Computed values

crystal & symmetry & system & method & remark & result \\
\hline
SrIrSn2Ge & I4mm & - & DFT-r2SCAN & - & width of hyperbolic range 0.00 eV; mean interband ε2 from 800 to 2500 nm 33 \\
Y2Co2Sn & Cmmm & - & DFT-r2SCAN & - & field gradient Vzz (Sn) -12.9 ×10²¹ V/m²; field gradient's asymmetry (Sn) 0.38 \\
Li$_{2}$RhIn & No. 216 & - & DFT-r2SCAN & - & interband ε2 (3 eV) 7.0; interband ε2 (5 eV) 1.7 \\
amorphous Sb24Te44Se32 & - & - & r2SCAN+rVV10 & a learned potential made the glass & density 5.52 g/cm³ \\
Ag4GeO5 & I4 & - & r2SCAN shifted to the HSE06 gap & - & refractive index at 589 nm (across c) 0.79; refractive index at 589 nm (along c) 2.21 \\
Y$_{4}$RuBi & No. 15 & - & DFT-r2SCAN & - & magnetisation 0.022 T; spin polarisation at Fermi level 2 % \\
CaMg$_{2}$SeS$_{2}$ & No. 71 & - & PET-MAD-S 1.6 (machine-learned potential) & - & formation energy -1.9 eV per atom \\
Ni2PdIn & P4/mmm & - & HSE12s & - & net magnetic moment 0.5 μB per atom \\
NiGa$_{2}$MoO$_{6}$ & No. 15 & - & r2SCAN+U & - & bulk modulus 179 GPa \\
Pd$_{8}$Pt$_{2}$Sn & No. 12 & - & DFT-r2SCAN & - & shear modulus 49.5 GPa; Young's modulus 137 GPa; Poisson ratio 0.38; density 13.4 g/cm³; hydrostatic bulk modulus 195 GPa; universal anisotropy index 1.9 \\
Cu$_{2}$ZnSnSeTe$_{3}$ & No. 8 & +1% biaxial strain in the (001) plane & PET-OMat-S (machine-learned potential) & - & lowest optical phonon at the zone centre (negative if imaginary) 49.59 cm⁻¹ \\
In$_{4}$AuSb$_{5}$ & No. 44 & on the lattice of In4GaSb5 & PBEsol+D3 & - & calculated band gap 0.0 eV \\
PdTeSe & No. 156 & - & r2SCAN+rVV10 & - & states at the Fermi level per eV per atom of its element (Pd 4d) 0.30; states at the Fermi level per eV per atom of its element (Te 5s) 0.030; states at the Fermi level per eV per atom of its element (Te 5p) 0.52; states at the Fermi level per eV per atom of its element (Se 4p) 0.37 \\
BaCaFeF7 & P21/c & - & r2SCAN+U & - & volume 14 Å³ per atom \\
Na6TiI8 & R-3m & - & r2SCAN+U+rVV10 & - & mean spins with what they induce (Ti) 2 μB \\
Lu$_{2}$O$_{2}$Se & No. 164 & - & DFT-r2SCAN & - & mean electronic relative permittivity 5.250; long-wavelength refractive index (mean over directions) 2.291; birefringence (extraordinary less ordinary index) -0.007 \\